Calculated properties

r2SCAN meta-GGA run on Ca2GePPt6 (space group Pmmn, no. 59) finished: Pt 5d PDOS per atom integrated over occupied states = 9.1, Pt 5d-band center vs. E_F (occupied states) = -3.37 eV, Ge 4s PDOS per atom integrated over occupied states = 1.5, Ge 4s-band center vs. E_F (occupied states) = -9.70 eV, Ge 4p PDOS per atom integrated over occupied states = 3.0, Ge 4p-band center vs. E_F (occupied states) = -4.13 eV
r2SCAN meta-GGA run on strontium molybdenum oxide (Sr3MoO6) (space group R-3, no. 148), 600 K finished: κ_L,a = 2.9 W/(m K), lattice thermal conductivity along the b axis = 2.9 W/(m K), c-axis phonon thermal conductivity k_ph = 2.4 W/(m K)
r2SCAN meta-GGA run on terbium tungsten carbide (TbWC2) (space group Pnma, no. 62) finished: enthalpy of formation = -0.4 eV atom⁻¹
r2SCAN meta-GGA run on thallium calcium mercury fluoride (Tl2CaHgF6) (space group P-1, no. 2) finished: enthalpy of formation = -2.5 eV atom⁻¹
r2SCAN meta-GGA run on AsF5Fr2O (space group I4mm, no. 107) finished: energy above the convex hull = 0.0 meV/atom, density = 5.33 g/cm3, formation energy E_f calculated with spin–orbit coupling (SOC) = -2.519 eV atom⁻¹
r2SCAN meta-GGA run on GdK3O8P2 (space group P21/m, no. 11) finished: minimum P–O interatomic distance = 1.52 Å, minimum Gd–O interatomic distance = 2.29 Å, minimum K–O interatomic distance = 2.61 Å
r2SCAN with HSE06 band edges run on NiSi on Si(111), with segregated P (remark: this method failed its lab check) finished: n-SBH = 0.44 eV, p-SBH = 0.68 eV
r2SCAN+rVV10 run on rubidium magnesium uranium telluride (Rb2MgUTe4) (space group P2/m, no. 10) finished: volume magnetization μ_0M = 0.081 T, spin polarization P at the Fermi energy = 100 %